InGa2PSb2 (space group I-4m2) by DFT-LDA -> unit cell volume (12 atoms) 320.6 Å³
HfSe (space group #187) by DFT (PBEsol) -> conventional cell volume (Z = 1) 37.49 Å³
Fe3V3AsTe3 (space group #160) by r2SCAN meta-GGA -> volume of the unit cell (hexagonal axes) 582.0 Å³, number of atoms in the cell 30
rock-salt GeSe (space group Fm-3m) by DFT-LDA -> cell volume V (Z = 4) 167.1 Å³, volume per atom 20.89 Å³
V3C (space group #62) by r2SCAN meta-GGA -> conventional cell volume (16 atoms) 174.2 Å³
K2CrF8 (space group #12) by r2SCAN meta-GGA -> conventional cell volume (Z = 2) 375.5 Å³, volume per atom 17.07 Å³
Sc4TiMnCu6 (space group #164) by r2SCAN meta-GGA -> volume of the conventional unit cell 190.1 Å³, number of formula units Z 1, volume per atom 15.84 Å³
Rb7Au3W2O8 (space group #8) by r2SCAN+rVV10 -> unit cell volume (40 atoms) 1128 Å³
In4Al3P2As5 (space group #160) by r2SCAN meta-GGA -> cell volume V (hexagonal axes) 1059 Å³, number of atoms in the cell 42
CsKSiF6 (space group #216) by r2SCAN meta-GGA -> volume of the unit cell (Z = 4) 635.6 Å³
CaRhSn (space group #129) by HISS -> cell volume (6 atoms) 138.7 Å³
Cs3Cu2MnCl8 (space group P21/m) by r2SCAN+U+rVV10 -> volume of the unit cell 808.9 Å³, number of atoms in the cell 28
CsSbO3 (space group #148) by r2SCAN meta-GGA -> cell volume (hexagonal axes) 602.1 Å³, number of atoms in the cell 30
La2PdCuO6 (space group #148) by MACE-MPA-0 (machine-learned potential) -> cell volume V (hexagonal axes, 30 atoms) 375.4 Å³
AgBi2S3F (space group #11) by DFT (PBEsol) -> cell volume V (Z = 2) 291.8 Å³, volume per atom 20.84 Å³
anti-Ruddlesden-Popper Ca4Sb2O (space group I4/mmm) by r2SCAN meta-GGA -> unit cell volume 357.6 Å³, number of atoms in the cell 14, volume per atom 25.54 Å³
RaZrO3 (space group #221) by OFR2 -> conventional cell volume (5 atoms) 75.42 Å³, volume per atom 15.08 Å³
BaPd2Zn2 (space group Fmmm) by r2SCAN meta-GGA -> unit cell volume 418.3 Å³, number of formula units Z 4, volume per atom 20.91 Å³
SrLaCu2P2 (space group #164) by rSCAN -> unit cell volume (6 atoms) 122.3 Å³
Ca3FeGe2O8 (space group #26) by r2SCAN+U -> unit cell volume (Z = 2) 379.4 Å³, volume per atom 13.55 Å³
SrPb2Si2 (space group #164) by MACE-MPA-0 (machine-learned potential) -> volume of the unit cell 143.7 Å³, number of formula units Z 1, volume per atom 28.74 Å³
NaLi2Cu2S3 (space group #164) by r2SCAN+rVV10 -> unit cell volume 135.4 Å³, number of formula units Z 1
GaAl6N3As4 (space group #12) by PET-OMat-S (machine-learned potential) -> unit cell volume 445.8 Å³, number of atoms in the cell 28
KNaRuOsO6 (space group #148) by r2SCAN+rVV10 -> cell volume (hexagonal axes, Z = 6) 798.6 Å³
AgGe2P3 (space group #36) by HSE06+D3 -> unit cell volume (24 atoms) 482.9 Å³
TlPbI3 (space group #221) by MS2 -> cell volume 242.4 Å³, number of atoms in the cell 5
ScCoRhSi2 (space group I-4m2) by DFT (PBEsol) -> unit-cell volume (10 atoms) 142.7 Å³, volume per atom 14.27 Å³
TiPt3 (space group I4/mmm) by r2SCAN-L -> volume of the unit cell (8 atoms) 123.4 Å³
InGaAl4P6 (space group C222) by GFN1-xTB (tight binding) -> conventional cell volume (24 atoms) 536.2 Å³, volume per atom 22.34 Å³
Li3Hf3Ta2Co5Ge5 (space group #160) by r2SCAN+rVV10 -> unit-cell volume (hexagonal axes) 744.7 Å³, number of formula units Z 3, volume per atom 13.79 Å³
Sr2Mg4Zn3Ga (space group #115) by r2SCAN meta-GGA -> volume of the unit cell (Z = 1) 244.0 Å³
KAlO2 (space group #194) by r2SCAN+D3(BJ)-ATM -> cell volume (Z = 2) 88.26 Å³